compound & symmetry & functional & result & experiment \\
\hline
rock-salt zinc monoxide & Fm$\bar{3}$m & PET-OMAD-S (machine-learned potential) & mean κ$_{lat}$ (T = 300 K) 7.042 W/mK; mean phonon thermal conductivity κ$_{ph}$ at 300 K, excluding phonon-isotope scattering 7.122 W/mK & ZnO (P63mc): thermal conductivity = 0.6 W/(cm K), or 60 W/(m K) \\
Nb$_{4}$Ru$_{5}$Ir$_{4}$ & I4/m & r2SCAN meta-GGA & interband imaginary permittivity ε″ at 3 eV 31; interband imaginary permittivity ε″ at 5 eV 13 & - \\